First-principles data

CsCu3O2 (P-3m1, No. 164), temperature: 300 by derived from AMSET without the carriers' screening of phonons (r2SCAN's bands fitted to HSE06's, with spin-orbit coupling), and from the phonons' Boltzmann equation (r2SCAN+U) -> peak figure of merit with holes at 600 K for the lattice scaled from 300 K 0.35
ordered CdTe0.75S0.25 (Pmm2, No. 25) by derived from AMSET without the carriers' screening of phonons (r2SCAN's bands fitted to HSE06's, with spin-orbit coupling), and from the phonons' Boltzmann equation (r2SCAN+rVV10) -> peak figure of merit with holes at 600 K for the lattice scaled from 300 K 0.25
Sr3ZnON2 (P4/mmm) by derived from AMSET without the carriers' screening of phonons (r2SCAN's bands fitted to HSE06's, with spin-orbit coupling), and from the phonons' Boltzmann equation (r2SCAN) -> peak figure of merit with holes at 600 K for the lattice scaled from 300 K 0.0811